Simulation summary

Crystal; Symmetry; Theory; Elastic constant C46 [GPa]
monoclinic Cs₄Ge(P₂S₆)₂; C2/c; r2SCAN+rVV10; 3.0